At the Stillinger-Weber (force field) level, HgTe (space group Pmmn) shows a unit-cell volume (12 atoms) of 464.6 Å³ and a volume per atom of 38.72 Å³.
At the GGA-PBEsol level, monoclinic CdZnS2 (space group Cm) shows a unit cell volume of 350.3 Å³, a number of formula units Z of 4 and a volume per atom of 21.90 Å³.
At the r²SCAN level, luzonite-type InGa3N4 shows a volume of the unit cell of 99.33 Å³ and a number of formula units Z of 1.
At the MACE-MPA-0 (machine-learned potential) level, orthorhombic NiPdAgIn (space group Pmmm) shows a unit-cell volume of 64.20 Å³ and a number of formula units Z of 1.
At the rev-vdW-DF2 level, rhombohedral TaW4S9Te (space group R3m) shows a unit cell volume (hexagonal axes, 45 atoms) of 844.8 Å³.
According to DFT-LDA, orthorhombic CaI2 (space group Pnnm) has a unit cell volume (Z = 2) of 227.0 Å³.
At the B3LYP level, BIBO (BiB3O6) (remark: it relaxed far from the starting structure) shows a cell volume (Z = 2) of 246.8 Å³.
At the r²SCAN level, CaZnNI (space group Pmma) shows a conventional cell volume (Z = 2) of 204.1 Å³.
At the Stillinger-Weber (force field) level, trigonal Hg6S3Se2Te (space group P3m1) shows a unit cell volume (12 atoms) of 328.0 Å³.
At the HSE level, monoclinic Ba3Sr3Ir3Al2Ga (space group Cm) shows a volume of the unit cell (24 atoms) of 843.5 Å³.
According to PET-OMat-S (machine-learned potential), Hg5S4Se (space group Imm2) has a unit cell volume of 554.4 Å³, a number of atoms in the cell of 20 and a volume per atom of 27.72 Å³.
According to MACE-MPA-0 (machine-learned potential), tetragonal Au5NiAs (space group P4/mmm) has a unit cell volume (7 atoms) of 128.1 Å³.
At the SevenNet-0 (machine-learned potential) level, tetragonal YPdAlSi2 (space group I-4m2) shows a volume of the unit cell (10 atoms) of 175.0 Å³.
According to r²SCAN, trigonal Y3SnAs2 (space group P-3m1) has a unit cell volume (Z = 1) of 157.8 Å³.
At the PET-OMat-S (machine-learned potential) level, trigonal In5ScN6 (space group P31m) shows a unit cell volume of 190.2 Å³, a number of atoms in the cell of 12 and a volume per atom of 15.85 Å³.
According to r²SCAN, Sc2ZnO4 (space group R3m) has a volume of the conventional unit cell (hexagonal axes, 21 atoms) of 256.6 Å³ and a volume per atom of 12.22 Å³.
According to BEEF-vdW, tetragonal SrAs4O6Br2 (space group I4/mmm) has a unit cell volume (Z = 2) of 452.1 Å³.
At the MACE-MPA-0 (machine-learned potential) level, Heusler MnPd2Sn shows a unit-cell volume (Z = 4) of 264.4 Å³ and a volume per atom of 16.53 Å³.
According to r²SCAN, Na2BaSi2O6 (space group P21) has a unit cell volume (Z = 2) of 309.3 Å³.
At the SCAN level, AgHgAl2O4 (space group P-6m2) shows a volume of the unit cell of 92.15 Å³ and a number of atoms in the cell of 8.
According to GGA-PBEsol, monoclinic Ag4InSn3Sb4 (space group Pm) has a volume of the unit cell of 277.3 Å³ and a number of atoms in the cell of 12.
At the r²SCAN level, cubic CaTh3P4 (space group Pm-3m) shows a unit cell volume of 201.8 Å³ and a number of formula units Z of 1.
According to PET-OMat (a learned potential that was trained on PBE), at its own relaxed structure and not DFT's, orthorhombic BaI2 has a cell volume of 532.3 Å³, a number of atoms in the cell of 12 and a volume per atom of 44.36 Å³.
At the rigid-ion Morse (force field) level, SnSi2O6 (space group C2/c) shows a volume of the conventional unit cell (36 atoms) of 440.1 Å³.